Computed values

At the r²SCAN level, WRh2Ba3O9 (space group P63/mmc) shows a Fröhlich α (holes) of 3.32, a polaron binding energy for holes of 173 meV and an average LO phonon energy of 50 meV.
According to r²SCAN, fergusonite TaHoO4 (space group C2/c) has a Fröhlich α (holes) of 4.00, a polaron binding energy for holes of 287 meV and an average LO phonon energy of 68 meV.
According to r²SCAN, BiTeO3F (space group Pca21) has a Fröhlich α (holes) of 7.00 and an average LO phonon energy of 43 meV.
According to r²SCAN, ThB4O8 (space group C2/c) has a Fröhlich α (holes) of 6.01 and an average LO phonon energy of 72 meV.